First-principles data

Ga₃In₃Mg in R3̄ by r2SCAN → R at λ = 450 nm 90 %, R at λ = 550 nm 90 %, R at λ = 633 nm 90 %, R at λ = 650 nm 89 %
SnTa₂Hf in P2₁/m by r2SCAN → R at λ = 450 nm 47 %, R at λ = 550 nm 51 %, R at λ = 633 nm 52 %, R at λ = 650 nm 53 %
ZrAsSe in Immm by r2SCAN → R at λ = 450 nm 41 %, R at λ = 550 nm 44 %, R at λ = 633 nm 45 %, R at λ = 650 nm 45 %
In₂Ag₆Mg₃ in C2/m by r2SCAN → R at λ = 450 nm 73 %, R at λ = 550 nm 70 %, R at λ = 633 nm 66 %, R at λ = 650 nm 64 %
MgLaSi in C2/m by r2SCAN → R at λ = 450 nm 51 %, R at λ = 550 nm 52 %, R at λ = 633 nm 53 %, R at λ = 650 nm 53 %
ReMgPb₂O₆ in Fm3̄m by r2SCAN → R at λ = 450 nm 27 %, R at λ = 550 nm 22 %, R at λ = 633 nm 19 %, R at λ = 650 nm 19 %
Sb3Se2 in R-3m by r²SCAN+rVV10 → R at λ = 450 nm 62 %, R at λ = 550 nm 61 %, R at λ = 633 nm 53 %, R at λ = 650 nm 51 %
Ru₂VMg in P4/mmm by r2SCAN → R at λ = 450 nm 61 %, R at λ = 550 nm 59 %, R at λ = 633 nm 58 %, R at λ = 650 nm 58 %
FeVZr in Imma by r2SCAN → R at λ = 450 nm 54 %, R at λ = 550 nm 60 %, R at λ = 633 nm 62 %, R at λ = 650 nm 63 %
In₅Sb in Amm2 by r2SCAN → R at λ = 450 nm 81 %, R at λ = 550 nm 82 %, R at λ = 633 nm 82 %, R at λ = 650 nm 82 %
Ga₄Ir₃Ru in Pmmm by r2SCAN → R at λ = 450 nm 44 %, R at λ = 550 nm 44 %, R at λ = 633 nm 47 %, R at λ = 650 nm 47 %
Cu3Au-type SnNi₃ by r2SCAN → R at λ = 450 nm 47 %, R at λ = 550 nm 65 %, R at λ = 633 nm 71 %, R at λ = 650 nm 71 %